Task: estimate the r²SCAN+rVV10 result for a tetragonal MgF2(100)/bcc Mo(110) junction (remark: this method missed its lab check).
Answer: out-of-plane static dielectric constant of the film 5.36

Task: estimate the r²SCAN+rVV10 result for Fm-3m SrF2(110) on Pnma SrRuO3(100) (remark: this method missed its lab check).
Answer: out-of-plane static dielectric constant of the film 6.44

Q: What does r²SCAN+rVV10 give for a monoclinic HfO2(10-1)/fcc Pt(100) junction (remark: this method missed its lab check)?
A: The out-of-plane static dielectric constant of the film is 16.2.

Q: What does r²SCAN+rVV10 give for a tetragonal LaOBr(001)/bcc Mo(100) junction (remark: this method missed its lab check)?
A: The out-of-plane static dielectric constant of the film is 11.1.

Task: estimate the r²SCAN+rVV10 result for an orthorhombic SrHfO3(010)/fcc Pd(100) junction (remark: this method missed its lab check).
Answer: out-of-plane static dielectric constant of the film 28.6